Formula  Space group  Theory  Result
orthorhombic MgCd₃Te₄  Amm2  r2SCAN  unit cell volume 557.8 Å³; number of formula units Z 2
hexagonal HfCuGa  P6̄2m  HSE06  unit cell volume (Z = 3) 144.5 Å³; volume per atom 16.06 Å³